Computed values

Within SCAN+rVV10, CoAlCl6 (space group #15) (remark: doubtful: it includes the strain energy of another functional's geometry) is found to have an energy relative to the C2 ordering of 2.146 meV atom⁻¹.